{"formula": "orthorhombic KNa2TaS4", "sg": "#31", "xc": "r2SCAN+rVV10", "field gradient Vzz (K) [×10²¹ V/m²]": 1.32, "field gradient's asymmetry (K)": 0.53, "quadrupole coupling size (K) [MHz]": 1.93, "highest NQR line (K) [MHz]": 1.01, "field gradient Vzz (Na) [×10²¹ V/m²]": -1.24, "field gradient's asymmetry (Na)": 0.15}
{"formula": "C7H4FeN3O2S2", "sg": "P-1", "xc": "r2SCAN+rVV10", "theoretical least direct gap [eV]": 1.96}
{"formula": "cubic strontium nitride fluoride", "sg": "#227", "case": "excess electron self-trapped as a small polaron", "xc": "r²SCAN", "remark": "no self-trapped carrier was found", "trapping energy [eV]": 0.00}
{"formula": "tetragonal Hf2MoPd", "sg": "#123", "xc": "r²SCAN", "quadrupole coupling size (Mo) [MHz]": 4.96, "highest NQR line (Mo) [MHz]": 1.49, "field gradient Vzz (Pd) [×10²¹ V/m²]": -9.85, "field gradient's asymmetry (Pd)": 0.00, "quadrupole coupling size (Pd) [MHz]": 157, "highest NQR line (Pd) [MHz]": 47.1}
{"formula": "Sr2Mg3Cu2", "sg": "C2/m", "xc": "r²SCAN", "colour CIELAB (L*)": 87, "colour CIELAB (a*)": -1, "colour CIELAB (b*)": 4, "colour CIELAB (C*)": 4}
{"formula": "trigonal La2RhZn6", "sg": "#164", "xc": "r²SCAN", "unscreened plasma energy of free electrons [eV]": 3.72, "lowest plasmon [eV]": 12.50, "plasmonic quality −ε1/ε2 at 633 nm": 0.27, "sunlight absorbed by an opaque piece [%]": 37, "daylight through a 10 nm film [%]": 22, "width of hyperbolic range [eV]": 0.00}
{"formula": "orthorhombic MgZrPt", "sg": "#62", "xc": "r²SCAN", "interband ε2 (3 eV)": 10, "interband ε2 (5 eV)": 8.3}
{"formula": "Mn2ThO6", "sg": "P-31m", "xc": "r2SCAN+U", "formation energy [eV per atom]": -2.68}
{"formula": "PbFCl-type calcium hydride chloride", "sg": "#129", "xc": "r2SCAN+rVV10", "shear modulus [GPa]": 31, "Young's modulus [GPa]": 78}
{"formula": "MnFeCo2P2", "sg": "Pmc21", "xc": "r²SCAN", "mean Bader basin volume (Mn) [Å³]": 9.7, "mean Bader basin volume (Fe) [Å³]": 9.9, "mean Bader basin volume (Co) [Å³]": 10.1, "mean Bader basin volume (P) [Å³]": 13.3}
{"formula": "hexagonal HfRhGa (10-10) surface", "sg": "#189", "case": "terminated by half a plane of HfRhGa over Ga", "xc": "r²SCAN", "work function [eV]": 4.21}
{"formula": "LiBiF4", "sg": "I41/a", "xc": "r²SCAN", "Frohlich mass (hole) [m_e]": 4.6, "Frohlich mass (electron) [m_e]": 1.8}
{"formula": "monoclinic ZnAl4O7", "sg": "#15", "case": "neutral Al vacancy (V(Al)) (site 2 of 2), 48-atom host supercell, chemical potentials taken from the elemental phases", "xc": "TPSS", "remark": "doubtful: it includes the strain energy of another functional's geometry", "formation energy [eV]": 12.55}
{"formula": "hexagonal Mg3Ir", "sg": "#194", "xc": "r²SCAN", "absorption of a small sphere in water (400 to 700 nm) [μm²/μm³]": 19, "absorption of a small sphere in water (700 to 1350 nm) [μm²/μm³]": 5.7}
{"formula": "a-O45.45Hf18.18Si18.18N18.18", "case": "W dopant on a Hf site (W(Hf)), averaged over sites", "xc": "HSE06", "remark": "this method failed its lab check in oxides; a learned potential made the glass", "transition level above valence band (+2/+1) [eV]": 2.00, "transition level below conduction band (+2/+1) [eV]": 2.39, "transition level above valence band (+1/0) [eV]": 2.75, "transition level below conduction band (+1/0) [eV]": 1.64, "transition level above valence band (0/-1) [eV]": 3.65, "transition level below conduction band (0/-1) [eV]": 0.73}
{"formula": "monoclinic CuMgInTe3", "sg": "#8", "case": "Zn dopant on a Cu site (Zn(Cu)), defect formation energy minimized over growth conditions", "xc": "r2SCAN+rVV10 with HSE06 band edges", "formation energy with Fermi level in mid gap [eV]": 0.26}